{"formula": "TaKO₃", "sg": "R3̄, #148", "xc": "PET-OMAD-S+D3(BJ) (machine-learned potential)", "unit cell volume (hexagonal axes) [Å³]": 438.9, "number of atoms in the cell": 30}
{"formula": "Al₂IrRuFe₂Ti₂", "sg": "P4̄m2, #115", "xc": "DFT-r2SCAN", "cell volume [Å³]": 105.8, "number of atoms in the cell": 8, "volume per atom [Å³]": 13.22}
{"formula": "Pb₄CdTe₂Se₃", "sg": "Cm, #8", "xc": "DFT-PBEsol", "conventional cell volume (Z = 2) [Å³]": 589.6}
{"formula": "C₁₇H₁₆N₂O", "sg": "P1, #1", "xc": "r2SCAN+rVV10", "cell volume [Å³]": 312.1, "number of formula units Z": 1}